Computed values

| Crystal | Symmetry | Method | Remark | Result | experiment |
|---|---|---|---|---|---|
| vacancy-ordered double perovskite Rb2SnBr6 | Fm-3m | r²SCAN+rVV10 | has imaginary modes | phonon cut-off frequency ν_max 238 cm⁻¹; maximum ω_LO(Γ) 237 cm⁻¹ | - |
| monoclinic Mn(SeO3)2 (manganese(IV) selenite) | P21/c | r²SCAN+U | - | phonon cut-off frequency ν_max 829 cm⁻¹; centroid of the phonon DOS 401 cm⁻¹; Debye temp. (from avg. phonon frequency) 768 K; largest frequency gap in the phonon band structure 56 cm⁻¹; phonon zero-point energy E_ZP 74.5 meV atom⁻¹; specific heat at constant volume at 298 K 0.524 kJ/(kg K) | - |
| orthorhombic F1 K1 Nb2 O6 Sr1 | Immm | r²SCAN | - | phonon cut-off frequency ν_max 949 cm⁻¹; centroid of the phonon DOS 321 cm⁻¹; Debye temp. (from avg. phonon frequency) 616 K; largest frequency gap in the phonon band structure 65 cm⁻¹; phonon zero-point energy E_ZP 59.7 meV atom⁻¹; specific heat at constant volume at 298 K 0.513 kJ/(kg K) | - |
| TaON | I41md | r²SCAN | - | phonon cut-off frequency ν_max 927 cm⁻¹; maximum ω_LO(Γ) 848 cm⁻¹; centroid of the phonon DOS 389 cm⁻¹; Debye temp. (from avg. phonon frequency) 746 K; largest frequency gap in the phonon band structure 81 cm⁻¹; phonon zero-point energy E_ZP 72.4 meV atom⁻¹ | - |
| triclinic H2 O10 U3 | P-1 | r²SCAN | - | phonon cut-off frequency ν_max 3583 cm⁻¹; maximum ω_LO(Γ) 3583 cm⁻¹; centroid of the phonon DOS 500 cm⁻¹; Debye temp. (from avg. phonon frequency) 959 K; largest frequency gap in the phonon band structure 2609 cm⁻¹; phonon zero-point energy E_ZP 92.9 meV atom⁻¹ | - |
| hexagonal intermetallic BaZnSn | P63/mmc | r²SCAN | - | phonon cut-off frequency ν_max 175 cm⁻¹; centroid of the phonon DOS 99 cm⁻¹; Debye temp. (from avg. phonon frequency) 189 K; largest frequency gap in the phonon band structure 16 cm⁻¹; phonon zero-point energy E_ZP 18.3 meV atom⁻¹; specific heat at constant volume at 298 K 0.228 kJ/(kg K) | - |
| Fe3Co | Cmmm | r²SCAN | - | phonon cut-off frequency ν_max 322 cm⁻¹; centroid of the phonon DOS 233 cm⁻¹; Debye temp. (from avg. phonon frequency) 448 K; largest frequency gap in the phonon band structure 0 cm⁻¹; phonon zero-point energy E_ZP 43.4 meV atom⁻¹; specific heat at constant volume at 298 K 0.395 kJ/(kg K) | - |
| tetragonal silver copper indium sulfide AgCuIn2S4 | I-42m | r²SCAN | - | phonon cut-off frequency ν_max 334 cm⁻¹; centroid of the phonon DOS 181 cm⁻¹; Debye temp. (from avg. phonon frequency) 346 K; largest frequency gap in the phonon band structure 68 cm⁻¹; phonon zero-point energy E_ZP 33.6 meV atom⁻¹; specific heat at constant volume at 298 K 0.348 kJ/(kg K) | - |
| RbVOF3 | Pbam | r²SCAN+U | - | phonon cut-off frequency ν_max 1061 cm⁻¹; maximum ω_LO(Γ) 1061 cm⁻¹; centroid of the phonon DOS 285 cm⁻¹; Debye temp. (from avg. phonon frequency) 547 K; largest frequency gap in the phonon band structure 391 cm⁻¹; phonon zero-point energy E_ZP 53.0 meV atom⁻¹ | - |
| rhombohedral AgInS2 (silver indium sulfide) | R-3m | r²SCAN | - | phonon cut-off frequency ν_max 393 cm⁻¹; maximum ω_LO(Γ) 380 cm⁻¹; centroid of the phonon DOS 178 cm⁻¹; Debye temp. (from avg. phonon frequency) 341 K; largest frequency gap in the phonon band structure 49 cm⁻¹; phonon zero-point energy E_ZP 33.0 meV atom⁻¹ | AgInS2 (chalcopyrite, I-42d): Debye temperature 201 K |
| orthorhombic H4 N2 Na1 Rb1 | Pnma | r²SCAN+rVV10 | - | phonon cut-off frequency ν_max 3413 cm⁻¹; centroid of the phonon DOS 904 cm⁻¹; Debye temp. (from avg. phonon frequency) 1734 K; largest frequency gap in the phonon band structure 1715 cm⁻¹; phonon zero-point energy E_ZP 168.1 meV atom⁻¹; specific heat at constant volume at 298 K 0.886 kJ/(kg K) | - |
| BaZnBiF | P4/nmm | r²SCAN+rVV10 | has imaginary modes; may be too low, without LO-TO splitting | phonon cut-off frequency ν_max 264 cm⁻¹ | - |